Calculated properties

When V3S4 (P63/m) (evaluated at temperature T = 300 K) is calculated with r²SCAN, the ω at 50% κ_ph accumulation is 72 cm⁻¹ and the ω at 90% κ_ph accumulation is 124 cm⁻¹.

When SrSnSiO5 (C2/c) (at 600 K) is calculated with r²SCAN, the ω at 50% κ_ph accumulation is 96 cm⁻¹ and the ω at 90% κ_ph accumulation is 392 cm⁻¹.

We ran r2SCAN+rVV10 on BaSrGaGeN (P21/m) (at 300 K) and found that its ω at 50% κ_ph accumulation is 44 cm⁻¹ and its ω at 90% κ_ph accumulation is 97 cm⁻¹.

When Zn8TeSe7 (F-43m) (evaluated at temperature T = 300 K) is calculated with r²SCAN, the ω at 50% κ_ph accumulation is 41 cm⁻¹ and the ω at 90% κ_ph accumulation is 93 cm⁻¹.

When Sc4N2S3 (C2/m) (evaluated at temperature T = 600 K) is calculated with r²SCAN, the ω at 50% κ_ph accumulation is 88 cm⁻¹ and the ω at 90% κ_ph accumulation is 253 cm⁻¹.

When Ag2MgSiS4 (I-42m) (at 300 K) is calculated with r²SCAN, the ω at 50% κ_ph accumulation is 44 cm⁻¹ and the ω at 90% κ_ph accumulation is 244 cm⁻¹.

We ran r2SCAN+rVV10 on CsTmCoS3 (Cmcm) (at 600 K) and found that its ω at 50% κ_ph accumulation is 52 cm⁻¹ and its ω at 90% κ_ph accumulation is 123 cm⁻¹.

We ran r²SCAN on CeOs4B4 (P42/n) (evaluated at temperature T = 600 K) and found that its ω at 50% κ_ph accumulation is 72 cm⁻¹ and its ω at 90% κ_ph accumulation is 158 cm⁻¹.

We ran r²SCAN on CaF2-type CoSi2 (evaluated at temperature T = 300 K) and found that its ω at 50% κ_ph accumulation is 133 cm⁻¹ and its ω at 90% κ_ph accumulation is 300 cm⁻¹.

We ran r²SCAN on monazite-type BiAsO4 (evaluated at temperature T = 300 K) and found that its ω at 50% κ_ph accumulation is 45 cm⁻¹ and its ω at 90% κ_ph accumulation is 349 cm⁻¹.

We ran r²SCAN on BaZn(CO3)F2 (P63/m) (evaluated at temperature T = 300 K) and found that its ω at 50% κ_ph accumulation is 52 cm⁻¹ and its ω at 90% κ_ph accumulation is 244 cm⁻¹.

When AlVO4 (P-1) (at 300 K) is calculated with r²SCAN, the ω at 50% κ_ph accumulation is 69 cm⁻¹ and the ω at 90% κ_ph accumulation is 197 cm⁻¹.

We ran r2SCAN+rVV10 on Ba3Te2S (P-3m1) (evaluated at temperature T = 600 K) and found that its ω at 50% κ_ph accumulation is 44 cm⁻¹ and its ω at 90% κ_ph accumulation is 81 cm⁻¹.

We ran r2SCAN+U on Mn3WO6 (R-3) (evaluated at temperature T = 300 K) and found that its ω at 50% κ_ph accumulation is 50 cm⁻¹ and its ω at 90% κ_ph accumulation is 201 cm⁻¹.

When dissakisite-(La) (CaLaMgAl2Si3O12(OH)) (evaluated at temperature T = 300 K) is calculated with r²SCAN, the ω at 50% κ_ph accumulation is 74 cm⁻¹ and the ω at 90% κ_ph accumulation is 363 cm⁻¹.

We ran r²SCAN on Yb3P6O6N8 (P-3) (evaluated at temperature T = 300 K) and found that its ω at 50% κ_ph accumulation is 303 cm⁻¹ and its ω at 90% κ_ph accumulation is 590 cm⁻¹.

When RbTmS2 (R-3m) (evaluated at temperature T = 600 K) is calculated with r2SCAN+rVV10, the ω at 50% κ_ph accumulation is 57 cm⁻¹ and the ω at 90% κ_ph accumulation is 108 cm⁻¹.

When ZrCuSiAs-type LaMnAsO (P4/nmm) (at 600 K) is calculated with r²SCAN, the ω at 50% κ_ph accumulation is 63 cm⁻¹ and the ω at 90% κ_ph accumulation is 221 cm⁻¹.

When Lu3AlO6 (Cmc21) (at 600 K) is calculated with r²SCAN, the ω at 50% κ_ph accumulation is 56 cm⁻¹ and the ω at 90% κ_ph accumulation is 259 cm⁻¹.

We ran r2SCAN+U on Ni3VO4(AsO4) (C2/m) (at 300 K) and found that its ω at 50% κ_ph accumulation is 73 cm⁻¹ and its ω at 90% κ_ph accumulation is 145 cm⁻¹.

We ran r²SCAN on Mg2TaN3 (C2/c) (evaluated at temperature T = 600 K) and found that its ω at 50% κ_ph accumulation is 63 cm⁻¹ and its ω at 90% κ_ph accumulation is 204 cm⁻¹.

We ran r2SCAN+U on Sr4FePtO8 (Cmmm) (evaluated at temperature T = 300 K) and found that its ω at 50% κ_ph accumulation is 56 cm⁻¹ and its ω at 90% κ_ph accumulation is 203 cm⁻¹.

When SmBr3 (Cmcm) (evaluated at temperature T = 600 K) is calculated with r2SCAN+rVV10, the ω at 50% κ_ph accumulation is 40 cm⁻¹ and the ω at 90% κ_ph accumulation is 111 cm⁻¹.

When CoSnTeO6 (P-31c) (evaluated at temperature T = 300 K) is calculated with r2SCAN+U, the ω at 50% κ_ph accumulation is 70 cm⁻¹ and the ω at 90% κ_ph accumulation is 232 cm⁻¹.